Simulation summary

Formula  Space group  Case  Theory  Result
Sc2VTe3  P63/mcm, no. 193  -  r²SCAN+rVV10  net magnetization 0.00 μB per atom
Y4AgTe3  Cmmm, no. 65  -  r²SCAN+rVV10  ρλ product along the least favorable axis 28.7 ×10⁻¹⁶ Ω m²
Ca2GeO4  P21/c, no. 14  -  r²SCAN shifted to the HSE06 gap  n(0) 1.78; clamped-ion dielectric permittivity ε(∞) 3.17; real refractive index (589 nm) 1.80; double refraction at long wavelengths 0.024; double refraction for 589 nm light 0.025; constringence 50
CaB5O7F3  Cmc21  -  r²SCAN  largest ωLO among the polar modes 1500 cm^-1
Y3CBi  Cmmm, no. 65  -  r²SCAN  wavelength of the reflectance dip 520 nm; reflectance at the dip 37 %
La2FeRuSi2  P-4m2, no. 115  -  r²SCAN  Néel temperature 76 K
(112) ZrCuGeAs surface  P4/nmm, no. 129  As termination above Zr  r²SCAN  surface energy per unit area 1.25 J/m2
Y6Si2SbTe3  C2/m, no. 12  -  r²SCAN+rVV10  Y 4d partial density of states at the Fermi level per eV per Y atom 0.33; Si 3p partial density of states at the Fermi level per eV per Si atom 0.068; Sb 5s partial density of states at the Fermi level per eV per Sb atom 0.001; Sb 5p partial density of states at the Fermi level per eV per Sb atom 0.060; Te 5s partial density of states at the Fermi level per eV per Te atom 0.001; Te 5p partial density of states at the Fermi level per eV per Te atom 0.046